DFT results

formula, symmetry, theory, result
Ga8Se5S3, "P3m1, no. 156", PET-OMat-S+D3(BJ) (machine-learned potential), volume of the unit cell 372.8 Å³; number of formula units Z 1
PtTe (platinum telluride), "R-3m, no. 166", r²SCAN+D3, conventional cell volume (hexagonal axes) 273.4 Å³; number of atoms in the cell 12; volume per atom 22.78 Å³
Si29C31, Cm, DFT-r2SCAN, cell volume V (120 atoms) 1220 Å³
Cu2HgSiS4, "I-42m, no. 121", DFT-r2SCAN, volume of the conventional unit cell 307.2 Å³; number of atoms in the cell 16